Simulation summary

With DFT (PBEsol), we obtain for Be1 Li1 N1 [P2_1/c, no. 14] a formation enthalpy of -0.95 eV atom⁻¹.

Calculations on As1 Fe1 P1 [P2/m, no. 10] with r2SCAN meta-GGA yield a formation enthalpy of -0.25 eV atom⁻¹.